When Sr2Bi2Se5 [P-3m1] is calculated with HSE06, the calculated minimum vertical gap between the valence and conduction bands is 1.24 eV and the calculated band gap with SOC is 0.59 eV. When As replacing Cu in NiAs-type SnCu [P6$_3$/mmc, no. 194] (1 in every 16 substituted) is calculated with r²SCAN+SOC, the average DOS within approximately ±0.4 eV of the Fermi level is 0.343 states/eV per atom. We ran PET-MAD-S 1.6+D3(BJ) (machine-learned potential) on Sc$_2$Se$_3$ [P2$_1$/m, no. 11] and found that its polycrystalline shear modulus in the Voigt-Reuss-Hill approximation is 28.29 GPa, its Hill Young's modulus E$_H$ is 70.56 GPa, its ν$_H$ is 0.247, its speed of sound (longitudinal, polycrystalline) is 4.324 km/s, its v$_t$ (polycrystal) is 2.506 km/s and its Debye temperature from elastic constants is 286.7 K. When the (110) surface of SnGeTe2 [Pm] is calculated with r2SCAN, the specific surface energy is 0.2 J/m2.